{"compound": "stannic selenide", "space_group": "#205", "method": "r2SCAN+D3(BJ)", "E − E(P21/c) [meV atom⁻¹]": 155.6}